First-principles data

NbMo4Si (No. 38), ε = +2% along [001], all other strain components zero / r2SCAN+SOC / average DOS within approximately ±0.2 eV of the Fermi level: 0.795 states/eV per atom / total energy per atom referenced to zero strain: 6.624 meV/atom / uniaxial normal stress (compression negative): 6.787 GPa
MgZnIn, (11-20) film, about 9 Å thick, with Sn for the outermost In / GGA-PBEsol / average DOS within approximately ±0.2 eV of the Fermi level: 0.515 states/eV per atom
PtV2S6 (C2/m), at 6 GPa / HSE12s / average DOS within approximately ±0.2 eV of the Fermi level: 0.117 states/eV per atom
InPtAu6 (No. 139) / r²SCAN / average DOS within approximately ±0.2 eV of the Fermi level: 0.284 states/eV per atom
HfZrZn2Ga4 (I4/mmm), +1% biaxial strain in the (110) plane, other dimensions held / GGA-PBEsol / average DOS within approximately ±0.2 eV of the Fermi level: 0.268 states/eV per atom / total energy per atom referenced to zero strain: 2.687 meV/atom / avg. in-plane stress (+ = tension): 2.727 GPa
MnGe2 (No. 140), (101) facet, film 13.2 angstroms in thickness / MS0 / average DOS within approximately ±0.2 eV of the Fermi level: 0.492 states/eV per atom / spin polarization around the Fermi energy: -9.89 % / largest atomic spin magnetic moment: 3.387 μB
Cr6InSi (No. 200), -2% (001) biaxial strain / GGA-PBEsol / average DOS within approximately ±0.2 eV of the Fermi level: 0.612 states/eV per atom / total energy per atom referenced to zero strain: 14.84 meV/atom / avg. in-plane stress (+ = tension): -9.914 GPa
Pd2Ge (No. 129) / r²SCAN / average DOS within approximately ±0.2 eV of the Fermi level: 0.171 states/eV per atom / orientationally averaged unscreened plasma frequency: 3.210 eV / ħω_p,ab: 3.390 eV / bare c-axis plasma frequency ω_p,c: 2.815 eV / direction-averaged resistivity scaling figure of merit (ρ_0λ): 30.61 10⁻¹⁶ Ω m² / ρ_0λ within the basal plane: 26.16 10⁻¹⁶ Ω m²
TiNi2Si6 (No. 164), -3% (0001) biaxial strain, out-of-plane dimension fixed / r²SCAN / average DOS within approximately ±0.2 eV of the Fermi level: 0.322 states/eV per atom / avg. in-plane stress (+ = tension): -12.97 GPa
NiS (R-3m) / HSE / average DOS within approximately ±0.2 eV of the Fermi level: 0.505 states/eV per atom / mean carrier speed at the Fermi energy: 5.606 10⁵ m/s
WPt2Co (No. 63) / GGA-PBEsol / average DOS within approximately ±0.2 eV of the Fermi level: 0.896 states/eV per atom / spin polarization around the Fermi energy: -34.66 % / largest atomic spin magnetic moment: 0.413 μB / magnetocrystalline anisotropy energy (MAE, easy axis positive): -0.071 meV/atom / magnetocrystalline anisotropy energy per unit volume (positive values favor an easy axis): -0.822 MJ/m³ / orbital moment of the most magnetic element: 0.014 μB
Hf2RhHg3 (No. 99) / optB86b-vdW / average DOS within approximately ±0.2 eV of the Fermi level: 0.562 states/eV per atom
CMo2 (No. 164) / r²SCAN / average DOS within approximately ±0.2 eV of the Fermi level: 0.474 states/eV per atom / mean carrier speed at the Fermi energy: 6.414 10⁵ m/s
Zr4CN3 (No. 123), (110) facet, film 4.6 angstroms in thickness / r2SCAN+D3(BJ) / average DOS within approximately ±0.2 eV of the Fermi level: 0.454 states/eV per atom
LaIr2Sn2 (No. 139), in the unit cell of LaIr2Ga2 / HSE / average DOS within approximately ±0.2 eV of the Fermi level: 0.345 states/eV per atom / Hill shear modulus: 81.45 GPa / Young's modulus (Voigt–Reuss–Hill average): 220.8 GPa / elastic stiffness constant C11: 324.7 GPa / elastic stiffness constant C12: 185.3 GPa / elastic stiffness constant C13: 222.5 GPa
Ag2CuIn (No. 44) / rSCAN / average DOS within approximately ±0.2 eV of the Fermi level: 0.276 states/eV per atom / mean carrier speed at the Fermi energy: 12.90 10⁵ m/s
Co2RhAl3 (No. 65) / r²SCAN / average DOS within approximately ±0.2 eV of the Fermi level: 0.360 states/eV per atom
hexagonal yttrium disilicide / DFT-LDA / average DOS within approximately ±0.2 eV of the Fermi level: 0.582 states/eV per atom / mean carrier speed at the Fermi energy: 7.000 10⁵ m/s
Ca5Zn4Ga (No. 123), (101) facet, film 10.6 angstroms in thickness / r2SCAN+SOC / average DOS within approximately ±0.2 eV of the Fermi level: 0.509 states/eV per atom
BaCoZnAl (No. 160), +4.5% (11-20) biaxial strain, out-of-plane dimension fixed / DFT-LDA / average DOS within approximately ±0.2 eV of the Fermi level: 0.829 states/eV per atom / mean carrier speed at the Fermi energy: 3.121 10⁵ m/s
Mo4AlGeC2 (P-6m2) / DFT-LDA / average DOS within approximately ±0.2 eV of the Fermi level: 0.549 states/eV per atom
Ba3Ga4Ge2 (No. 12), -1.5% (001) biaxial strain / BEEF-vdW / average DOS within approximately ±0.2 eV of the Fermi level: 0.445 states/eV per atom
Y3Ge2 (P4/mbm), (100) surface, 7.5 Å film / r²SCAN / average DOS within approximately ±0.2 eV of the Fermi level: 1.251 states/eV per atom
InGa2AsSb2 (P3m1), -1.5% biaxial strain in the (10-10) plane / rSCAN / average DOS within approximately ±0.2 eV of the Fermi level: 0.045 states/eV per atom
Zr3Ti3CoSe2 (P-62m) / GGA-PBEsol / average DOS within approximately ±0.2 eV of the Fermi level: 0.743 states/eV per atom / Hill shear modulus: 79.60 GPa / Young's modulus (Voigt–Reuss–Hill average): 201.9 GPa / elastic stiffness constant C11: 235.4 GPa / elastic stiffness constant C12: 90.50 GPa / elastic stiffness constant C13: 105.4 GPa
Sc6PtSe2 (No. 189), (10-10) facet, film 19.4 angstroms in thickness / MS-B86bl / average DOS within approximately ±0.2 eV of the Fermi level: 1.051 states/eV per atom
NbW2RuC4 (No. 35) / r²SCAN / average DOS within approximately ±0.2 eV of the Fermi level: 0.252 states/eV per atom
WNi3AlGa (P4mm) / r²SCAN / average DOS within approximately ±0.2 eV of the Fermi level: 0.604 states/eV per atom
Au2CdZn (P4/mmm), started as P4/mmm / r²SCAN / average DOS within approximately ±0.2 eV of the Fermi level: 0.227 states/eV per atom / mean carrier speed at the Fermi energy: 13.47 10⁵ m/s
TiZrBi (I4/mmm) / r²SCAN / average DOS within approximately ±0.2 eV of the Fermi level: 1.049 states/eV per atom
Sc2AsS (No. 194) / rev-vdW-DF2 / average DOS within approximately ±0.2 eV of the Fermi level: 0.468 states/eV per atom
Sr2PtCoSi2 (No. 115), +0.8% (001) biaxial strain / r²SCAN / average DOS within approximately ±0.2 eV of the Fermi level: 0.526 states/eV per atom / total energy per atom referenced to zero strain: 1.216 meV/atom / avg. in-plane stress (+ = tension): 0.751 GPa